purple plague (AuAl2) (Fm-3m), Nb substituting for Au, 1 in 8
functional: HSE12s+SOC
DOS near E<sub>F</sub> (about ±0.4 eV): 0.258 states/eV per atom

Zr<sub>3</sub>Ni intermetallic (Cmcm)
functional: HSE06
DOS near E<sub>F</sub> (about ±0.4 eV): 0.820 states/eV per atom

Hf<sub>2</sub>RuAl<sub>3</sub> intermetallic (P6<sub>3</sub>/mmc)
functional: HSE06
DOS near E<sub>F</sub> (about ±0.4 eV): 0.540 states/eV per atom

Ba<sub>3</sub>Zr<sub>2</sub>TaO<sub>9</sub> (barium zirconium tantalum oxide) (P-3m1)
functional: PBEsol
DOS near E<sub>F</sub> (about ±0.4 eV): 0.181 states/eV per atom